First-principles data

formula & symmetry & case & theory & remark & result \\
\hline
CaSc2TiO6 & R3 & holes & r2SCAN + SOC & - & (PF/τ)_max (300 K) 22 ×10¹⁰ W/(m K² s); (PF/τ)_max (600 K) 28 ×10¹⁰ W/(m K² s); (PF/τ)_max (900 K) 28 ×10¹⁰ W/(m K² s) \\
BKN$_{2}$Na$_{2}$ & I4/mmm & electrons as charge carriers & r2SCAN + SOC & - & (PF/τ)_max (300 K) 2.8 ×10¹⁰ W/(m K² s); (PF/τ)_max (600 K) 7.8 ×10¹⁰ W/(m K² s); (PF/τ)_max (900 K) 14 ×10¹⁰ W/(m K² s) \\
magnesium hafnate (MgHfO$_{3}$) & R3c & electrons as charge carriers & r2SCAN + SOC & - & (PF/τ)_max (300 K) 33 ×10¹⁰ W/(m K² s); (PF/τ)_max (600 K) 48 ×10¹⁰ W/(m K² s); (PF/τ)_max (900 K) 54 ×10¹⁰ W/(m K² s) \\
Sr4Hf3ZrO12 & P-1 & holes & HSE06 + SOC & - & (PF/τ)_max (300 K) 30 ×10¹⁰ W/(m K² s); (PF/τ)_max (600 K) 44 ×10¹⁰ W/(m K² s) \\
CsH$_{6}$Li$_{2}$N$_{3}$ & Cmcm & electrons as charge carriers & HSE06 + SOC & - & (PF/τ)_max (300 K) 2.8 ×10¹⁰ W/(m K² s); (PF/τ)_max (600 K) 7.9 ×10¹⁰ W/(m K² s); (PF/τ)_max (900 K) 14 ×10¹⁰ W/(m K² s) \\
antifluorite lithium telluride & - & hole carriers & HSE06 + SOC & - & (PF/τ)_max (300 K) 7.3 ×10¹⁰ W/(m K² s); (PF/τ)_max (600 K) 21 ×10¹⁰ W/(m K² s); (PF/τ)_max (900 K) 41 ×10¹⁰ W/(m K² s) \\
niobium tetrabromide (NbBr$_{4}$) & C2/m & electrons as charge carriers & HSE06 + SOC & - & (PF/τ)_max (300 K) 6.2 ×10¹⁰ W/(m K² s); (PF/τ)_max (600 K) 12 ×10¹⁰ W/(m K² s); (PF/τ)_max (900 K) 13 ×10¹⁰ W/(m K² s) \\
BeSe$_{2}$Zn & Cm & hole carriers & r2SCAN + SOC & - & (PF/τ)_max (300 K) 6.9 ×10¹⁰ W/(m K² s); (PF/τ)_max (600 K) 24 ×10¹⁰ W/(m K² s); (PF/τ)_max (900 K) 45 ×10¹⁰ W/(m K² s) \\
yttrium orthosilicate (Y$_{2}$SiO$_{5}$) & Pnma & electrons as charge carriers & r2SCAN + SOC & - & (PF/τ)_max (300 K) 12 ×10¹⁰ W/(m K² s); (PF/τ)_max (600 K) 19 ×10¹⁰ W/(m K² s); (PF/τ)_max (900 K) 22 ×10¹⁰ W/(m K² s) \\
Br$_{6}$CaRb$_{4}$ & R-3c & hole carriers & HSE06 + SOC & The holes are so heavy that they may hop rather than move in bands, which the calculation assumes & (PF/τ)_max (600 K) 3.1 ×10¹⁰ W/(m K² s) \\
magnesium tetraphosphide (MgP$_{4}$) & P2$_{1}$/c & electrons as charge carriers & r2SCAN + SOC & The undoped crystal's own electrons and holes change the coefficient by 10 μV/K or more up to 10¹⁸ per cm³ at 900 K, and the second set's often at heavier doping and lower temperature too. Those values hang on the gap, and on giving electrons and holes the same relaxation time. r2SCAN usually makes a gap too narrow. HSE06 gives these bands a gap of 1.20 eV & (PF/τ)_max (300 K) 7.0 ×10¹⁰ W/(m K² s); (PF/τ)_max (600 K) 18 ×10¹⁰ W/(m K² s); (PF/τ)_max (900 K) 29 ×10¹⁰ W/(m K² s) \\
MoO$_{5}$Zr & C2/c & electrons as charge carriers & r2SCAN + SOC & - & (PF/τ)_max (300 K) 6.9 ×10¹⁰ W/(m K² s); (PF/τ)_max (600 K) 18 ×10¹⁰ W/(m K² s); (PF/τ)_max (900 K) 23 ×10¹⁰ W/(m K² s) \\
PdF4 & Fdd2 & holes & HSE06 + SOC & The holes are so heavy that they may hop rather than move in bands, which the calculation assumes & (PF/τ)_max (300 K) 11 ×10¹⁰ W/(m K² s); (PF/τ)_max (600 K) 15 ×10¹⁰ W/(m K² s); (PF/τ)_max (900 K) 16 ×10¹⁰ W/(m K² s) \\
α-Ce(SO$_{4}$)$_{2}$·4H$_{2}$O & - & electrons as charge carriers & HSE06 + SOC & The electrons are so heavy that they may hop rather than move in bands, which the calculation assumes & (PF/τ)_max (300 K) 0.54 ×10¹⁰ W/(m K² s); (PF/τ)_max (600 K) 0.37 ×10¹⁰ W/(m K² s); (PF/τ)_max (900 K) 0.27 ×10¹⁰ W/(m K² s) \\
Br$_{2}$NbSe$_{2}$ & C2/m & hole carriers & r2SCAN + SOC & The undoped crystal's own electrons and holes change the coefficient by 10 μV/K or more up to 10¹⁹ per cm³ at 900 K, and the second set's often at heavier doping and lower temperature too. Those values, of which some even have their sign reversed, hang on the gap, and on giving electrons and holes the same relaxation time. r2SCAN usually makes a gap too narrow. HSE06 gives these bands a gap of 1.73 eV & (PF/τ)_max (300 K) 10 ×10¹⁰ W/(m K² s); (PF/τ)_max (600 K) 18 ×10¹⁰ W/(m K² s); (PF/τ)_max (900 K) 18 ×10¹⁰ W/(m K² s) \\
Pb2TiO4 & Pnma & electrons & r2SCAN + SOC & - & (PF/τ)_max (300 K) 8.0 ×10¹⁰ W/(m K² s); (PF/τ)_max (600 K) 16 ×10¹⁰ W/(m K² s); (PF/τ)_max (900 K) 21 ×10¹⁰ W/(m K² s) \\
AgSe$_{2}$Tb & I4$_{1}$md & electrons as charge carriers & r2SCAN + SOC & The undoped crystal's own electrons and holes change the coefficient by 10 μV/K or more up to 10¹⁸ per cm³ at 900 K, and the second set's often at heavier doping and lower temperature too. Those values hang on the gap, and on giving electrons and holes the same relaxation time. r2SCAN usually makes a gap too narrow. In the DFT code and without spin-orbit coupling, HSE06 gives these bands a gap of 1.43 eV & (PF/τ)_max (300 K) 9.9 ×10¹⁰ W/(m K² s); (PF/τ)_max (600 K) 31 ×10¹⁰ W/(m K² s); (PF/τ)_max (900 K) 56 ×10¹⁰ W/(m K² s) \\
Ag2CdSiTeS3 & Cm & electrons & HSE06 + SOC & - & (PF/τ)_max (300 K) 1.8 ×10¹⁰ W/(m K² s); (PF/τ)_max (600 K) 4.9 ×10¹⁰ W/(m K² s); (PF/τ)_max (900 K) 8.9 ×10¹⁰ W/(m K² s) \\
BaMgF4 & Cmcm & holes & r2SCAN + SOC & The holes are so heavy that they may hop rather than move in bands, which the calculation assumes & (PF/τ)_max (300 K) 16 ×10¹⁰ W/(m K² s); (PF/τ)_max (600 K) 20 ×10¹⁰ W/(m K² s); (PF/τ)_max (900 K) 21 ×10¹⁰ W/(m K² s) \\
CuAu-I-type GaSb$_{0.5}$As$_{0.5}$ & - & hole carriers & HSE06 + SOC & - & (PF/τ)_max (300 K) 4.3 ×10¹⁰ W/(m K² s); (PF/τ)_max (600 K) 17 ×10¹⁰ W/(m K² s); (PF/τ)_max (900 K) 37 ×10¹⁰ W/(m K² s) \\
CsAu(NH3) & C2/c & holes & r2SCAN + SOC & The undoped crystal's own electrons and holes change the coefficient by 10 μV/K or more up to 10¹⁸ per cm³ at 900 K, and the second set's often at heavier doping and lower temperature too. Those values hang on the gap, and on giving electrons and holes the same relaxation time. r2SCAN usually makes a gap too narrow. HSE06 gives these bands a gap of 1.08 eV & (PF/τ)_max (300 K) 7.0 ×10¹⁰ W/(m K² s); (PF/τ)_max (600 K) 13 ×10¹⁰ W/(m K² s); (PF/τ)_max (900 K) 18 ×10¹⁰ W/(m K² s) \\
strontium dialuminate (SrAl$_{4}$O$_{7}$) & C2/c & hole carriers & r2SCAN + SOC & - & (PF/τ)_max (300 K) 15 ×10¹⁰ W/(m K² s); (PF/τ)_max (600 K) 20 ×10¹⁰ W/(m K² s); (PF/τ)_max (900 K) 23 ×10¹⁰ W/(m K² s) \\
F$_{6}$MgSnZn & P312 & electrons as charge carriers & HSE06 + SOC & - & (PF/τ)_max (300 K) 8.9 ×10¹⁰ W/(m K² s); (PF/τ)_max (600 K) 25 ×10¹⁰ W/(m K² s); (PF/τ)_max (900 K) 40 ×10¹⁰ W/(m K² s) \\
α-BBO & - & electrons as charge carriers & HSE06 + SOC & - & (PF/τ)_max (300 K) 3.3 ×10¹⁰ W/(m K² s); (PF/τ)_max (900 K) 15 ×10¹⁰ W/(m K² s) \\
cubic CaTiO3 & Pm-3m & holes & HSE06 + SOC & - & (PF/τ)_max (300 K) 31 ×10¹⁰ W/(m K² s); (PF/τ)_max (600 K) 68 ×10¹⁰ W/(m K² s); (PF/τ)_max (900 K) 94 ×10¹⁰ W/(m K² s) \\
orthorhombic Rb$_2$LiAlBi$_2$ & Ibam & n-type conduction & HSE06 + SOC & - & (PF/τ)_max (300 K, abs(S) ≥ 100 μV/K) 20 ×10¹⁰ W/(m K² s) \\
Ga$_{4}$S$_{7}$Sn & Pc & hole carriers & r2SCAN + SOC & - & (PF/τ)_max (300 K) 6.4 ×10¹⁰ W/(m K² s); (PF/τ)_max (600 K) 12 ×10¹⁰ W/(m K² s); (PF/τ)_max (900 K) 13 ×10¹⁰ W/(m K² s) \\
Ag$_{2}$MgS$_{4}$Si & I-42m & hole carriers & HSE06 + SOC & - & (PF/τ)_max (300 K, abs(S) ≥ 100 μV/K) 11 ×10¹⁰ W/(m K² s) \\
AgGeP$_{3}$Si & Cm & electrons as charge carriers & HSE06 + SOC & - & (PF/τ)_max (300 K, abs(S) ≥ 100 μV/K) 12 ×10¹⁰ W/(m K² s); (PF/τ)_max (600 K, abs(S) ≥ 100 μV/K) 49 ×10¹⁰ W/(m K² s) \\
ceria (CeO2) & Fm-3m & holes & r2SCAN + SOC & - & (PF/τ)_max (300 K) 60 ×10¹⁰ W/(m K² s); (PF/τ)_max (600 K) 110 ×10¹⁰ W/(m K² s); (PF/τ)_max (900 K) 130 ×10¹⁰ W/(m K² s) \\
GaSnSr & P6$_{3}$/mmc & electrons as charge carriers & HSE06 + SOC & - & (PF/τ)_max (300 K) 2.1 ×10¹⁰ W/(m K² s); (PF/τ)_max (600 K) 7.7 ×10¹⁰ W/(m K² s); (PF/τ)_max (900 K) 15 ×10¹⁰ W/(m K² s) \\
CaO$_{8}$Sr$_{2}$V$_{2}$ & R-3m & electrons as charge carriers & HSE06 + SOC & - & (PF/τ)_max (300 K) 15 ×10¹⁰ W/(m K² s); (PF/τ)_max (600 K) 23 ×10¹⁰ W/(m K² s); (PF/τ)_max (900 K) 24 ×10¹⁰ W/(m K² s) \\